Computed values

[r2SCAN] KIrBeH6 [P312], 193Ir Mössbauer spectroscopy: isomer shift against Ir metal (Ir) = 0.35 mm/s
[r2SCAN+rVV10] non-crystalline SiN:H (38 at.% Si, 27 at.% N and 35 at.% H, ρ = 2.098 g/cm³) (remark: a learned potential made the glass): Cahill-Pohl minimum thermal conductivity at 300 K = 1.3 W/(m K), Cahill-Pohl minimum thermal conductivity at high temperature = 1.6 W/(m K), longitudinal speed of sound = 7.01 km/s, transverse speed of sound = 4.11 km/s
[r2SCAN] LiScCr2O8 [I-4m2]: hole mass (in the ab plane) = 3.6 m_e, hole mass (along c) = 7.8 m_e
[r2SCAN+rVV10 with HSE06 band edges] P63/mmc Co(0001) on R-3m AgScO2(0001) (remark: this method failed a lab check: a barrier's change between two metals on one substrate): electron barrier = 2.94 eV, hole barrier = 0.58 eV
[PBEsol+DMFT] CoPd4Ni2Au [P4mm]: largest lasting moment of a d shell in the paramagnet = 1.869 μB, largest instantaneous moment of a d shell = 1.987 μB
[r2SCAN] Na3TmSc2Se6 [C2/m]: electron mass (along b) = 0.57 m_e, electron mass (at 4° from a) = 0.62 m_e, electron mass (at 4° from the normal to the ab plane) = 1.1 m_e
[r2SCAN+U] CaMnAs2O7 [P21/c]: energy above hull = 6 meV/atom, density = 3.89 g/cm³
[rVV10] MoVS3Se [Cm], 2D form, layer number N = 1: cleavage energy = 0.49 J/m²
[TASK] WMo2Ni2 [I4mm], uniaxial strain ∥ [001]: -1.6%: calculated band gap = 0.00 eV
[r2SCAN] YMo2Ge2C [P4/mmm]: electrons per atom (filled shells, Ge 4p) = 2.8, band centre from the Fermi level (filled shells, Ge 4p) = -3.75 eV, electrons per atom (filled shells, C 2p) = 3.1, band centre from the Fermi level (filled shells, C 2p) = -4.34 eV
[GFN1-xTB (tight binding)] InGa2AlP4 [Amm2]: volume = 22.9 Å³ per atom
[r2SCAN+U] K2ZnV2O7 [C2/c], (130) surface: surface energy = 0.38 J/m²
[r2SCAN] non-crystalline CuZrN (atomic ratio Cu:Zr:N = 38:30:32) (remark: a learned potential made the glass): density = 6.809 g/cm³, mean coordination = 8.933, mean bond length = 2.592 Å, formation energy = -0.841 eV/atom
[r2SCAN] Ir4Zn [I4/m]: formation energy = -0.07 eV per atom
[r2SCAN+rVV10 and r2SCAN] ZnGa2Te2S2 [P1]: strongest Raman line = 157 cm-1, strongest Raman line percent of area = 30, strongest Raman line efficiency = 3200 ×10⁻⁹ per cm per sr, total Raman efficiency = 11000 ×10⁻⁹ per cm per sr, mean electronic permittivity = 7.41
[r2SCAN] Ga3NAs2 [P3m1], +1.2% biaxial strain in the (10-10) plane (remark: without LO-TO splitting): highest zone-center phonon = 570 cm⁻¹